Computed values

Crystal, Symmetry, Functional, Result
Li2GeMoN4, No. 82, SOGGA, unit cell volume 186.8 Å³; number of atoms in the cell 16
SnPbPCl, No. 160, PBEsol, unit-cell volume (hexagonal axes) 312.7 Å³; number of atoms in the cell 12; volume per atom 26.06 Å³
CrMoPt6, P-6m2, MACE-MPA-0 (machine-learned potential), conventional cell volume (8 atoms) 121.1 Å³; volume per atom 15.13 Å³
Ga3Nb5, No. 140, r2SCAN-L, volume of the unit cell 540.2 Å³; number of atoms in the cell 32